At the HSE06 level, fluorine incorporated on the oxygen sublattice (FO) in InGa3O6 in P-1 (atomic position 2i: 0.24, 0.32, 0.4) (remark: further charges may be stable) shows an ε(0/1+) − E_v of 3.73 eV and an E_c − ε(0/1+) of 0.03 eV.
According to r²SCAN, Tb3FeGaS7 in P63 (remark: without LO-TO splitting) has a top zone-centre optical mode of 389 cm^-1.